Computed values

Within r²SCAN, Pd3Si2 (No. 166) is found to have a cell volume (hexagonal axes, 15 atoms) of 214.8 Å³ and a volume per atom of 14.32 Å³.

Within Stillinger-Weber (force field), ZnHg2TeSe2 (No. 36) is found to have a volume of the conventional unit cell of 674.2 Å³ and a number of atoms in the cell of 24.

Within r²SCAN, NiRhPt (No. 8) is found to have a cell volume of 161.4 Å³ and a number of atoms in the cell of 12.

Within vdW-DF, SrBrI (No. 12) is found to have a conventional cell volume of 505.6 Å³ and a number of formula units Z of 4.

Cu2InGaSe4 (No. 82) was studied in PBEsol, where its unit-cell volume equals 365.1 Å³, its number of formula units Z equals 2 and its volume per atom equals 22.82 Å³.

Within PET-OMAD-S (machine-learned potential), Y2MgSe4 (No. 227) is found to have a unit cell volume of 1536 Å³ and a number of atoms in the cell of 56.

Pt3Ge4 (R-3m) was studied in r²SCAN, where its volume of the conventional unit cell (hexagonal axes, Z = 3) equals 370.6 Å³.

FeCo2Pd (No. 123) was studied in MACE-MPA-0 (machine-learned potential), where its volume of the unit cell (Z = 1) equals 50.20 Å³.